* Cl3La3O6U [P6_3/m]: r2SCAN rms displacement along one axis at 0 K (La) 0.035 Å, rms displacement along one axis at 0 K (U) 0.027 Å, rms displacement along one axis at 0 K (O) 0.059 Å, rms displacement along one axis at 0 K (Cl) 0.058 Å
* Pt2Si [I4/mmm]: r2SCAN rms displacement along one axis at 0 K (Pt) 0.029 Å, rms displacement along one axis at 0 K (Si) 0.046 Å
* FMnO3Sr2 [P4/nmm]: r2SCAN+U rms displacement along one axis at 0 K (Sr) 0.039 Å, rms displacement along one axis at 0 K (Mn) 0.036 Å, rms displacement along one axis at 0 K (O) 0.059 Å, rms displacement along one axis at 0 K (F) 0.076 Å